Within r2SCAN meta-GGA, Ni2PdZn3 (P4/mmm) is found to have an E_above_hull of 18 meV atom⁻¹, an E_coh of 3.32 eV atom⁻¹, a N(E_F) of 0.31 per eV per atom, a Sommerfeld parameter γ from the bare DOS at E_F of 4.44 mJ/(mol K²) and a ρ_calc of 9.40 g/cc.

Rh3NiAl2 (P4/mmm) was studied in PBEsol+DMFT, where its electronic heat capacity coefficient equals 35.904 mJ/(mol K²).